Computed values

r²SCAN run on CaYGa2Al2 (P-3m1, trigonal) finished: real part of the relative permittivity at 633 nm = 2.3, imaginary part of the dielectric function at 633 nm = 16
r²SCAN run on ZnSi2P3 (Imm2, orthorhombic) finished: V/N = 18.7 A^3/atom